Simulation summary

| Formula | Symmetry | System | Theory | Remark | Result |
|---|---|---|---|---|---|
| ε-H$_{2}$Zr | - | - | PBEsol | doubtful | Fermi velocity averaged over the Fermi surface 4.396 10⁵ m/s |
| Al$_{2}$CuNi | #187 | - | PBEsol | doubtful | Fermi velocity averaged over the Fermi surface 5.710 10⁵ m/s |
| alpha-Ti | P63/mmc | at 4.5 GPa | AM05 | doubtful | Fermi velocity averaged over the Fermi surface 2.670 10⁵ m/s |
| In$_{3}$La | #221 | - | LDA | doubtful | Fermi velocity averaged over the Fermi surface 5.833 10⁵ m/s |
| ordered Ta$_{0.5}$Nb$_{0.5}$N | #123 | - | r2SCAN | doubtful | Fermi velocity averaged over the Fermi surface 8.608 10⁵ m/s |
| WRu2Al | Fm-3m | - | r2SCAN | - | Fermi velocity averaged over the Fermi surface 2.399 10⁵ m/s |
| CdSnS2 | P-4m2 | on the lattice of CdZnS2 | MS2 | - | Fermi velocity averaged over the Fermi surface 3.243 10⁵ m/s |
| SbIn | Pm-3m | on the lattice of RhIn | LDA | - | Fermi velocity averaged over the Fermi surface 16.82 10⁵ m/s |
| Cu$_{3}$Ni | #221 | - | r2SCAN | doubtful | Fermi velocity averaged over the Fermi surface 4.578 10⁵ m/s |
| L12 Ni$_{3}$Si | - | - | PBE | - | Fermi velocity averaged over the Fermi surface 1.660 10⁵ m/s |
| hexagonal close-packed Zn | - | - | r2SCAN | doubtful | Fermi velocity averaged over the Fermi surface 15.43 10⁵ m/s |
| AlAsGaN | #156 | (0001) in-plane biaxial strain of -2.4% | PBEsol | doubtful | Fermi velocity averaged over the Fermi surface 4.312 10⁵ m/s |
| Ag2InGa | P4/mmm | - | PBEsol | doubtful | Fermi velocity averaged over the Fermi surface 11.12 10⁵ m/s |
| AgSn3 | P-3m1 | on the lattice of AgIn3 | r2SCAN | doubtful | Fermi velocity averaged over the Fermi surface 9.549 10⁵ m/s |
| hcp Mg | - | (10$\bar{1}$0) in-plane biaxial strain of +1.5% | PBE | doubtful | Fermi velocity averaged over the Fermi surface 9.642 10⁵ m/s; E(ε) − E(0) 0.648 meV atom⁻¹ |